We ran r2SCAN on Ca3IrC4 in C2/m and found that its lowest ω_opt(Γ) (< 0 if imaginary) is 98.40 1/cm.
When Sn3PtS6Se2 in P3m1 is calculated with r2SCAN+rVV10, the lowest ω_opt(Γ) (< 0 if imaginary) is 16.36 1/cm.
When Sc4HfRu in P4/mmm is calculated with PET-MAD-S 1.6 (machine-learned potential), the lowest ω_opt(Γ) (< 0 if imaginary) is 56.30 1/cm.
We ran r2SCAN+D3(BJ) on ordered BCl1.5I1.5 in P-6 (pressurized to 0.5 GPa) and found that its lowest ω_opt(Γ) (< 0 if imaginary) is 35.54 1/cm.